r²SCAN predicts that Pd2PbBi (space group Cm) has a theoretical density of 12.33 g/cm³, an energy above the convex hull of competing phases of 15 meV atom⁻¹, a cohesive energy (E_coh) of 3.60 eV per atom and an electronic DOS g(E_F) of 0.34 per eV per atom. r²SCAN gives CMg₆Sc₂Sn (space group P3m1) a theoretical density of 2.83 g/cm³, an energy above the convex hull of competing phases of 104 meV atom⁻¹, a cohesive energy (E_coh) of 3.15 eV per atom and an electronic DOS g(E_F) of 0.41 per eV per atom. GGA-PBE predicts that Ga₃Ir₂Lu₂Sc (space group P6̄m2) has a theoretical density of 10.70 g/cm³, a cohesive energy (E_coh) of 5.12 eV per atom and an electronic DOS g(E_F) of 0.31 per eV per atom. r²SCAN gives Te₄Ti₅ (space group I4/m) a theoretical density of 6.38 g/cm³.